Simulation summary

[r2SCAN, with independent particles] PrPdSn (Pnma): imaginary refractive index k of the film at 193 nm = 1.88, real part of the film's complex refractive index at 193 nm = 1.47, thickness needed to block 193 nm light to OD 3 = 58 nm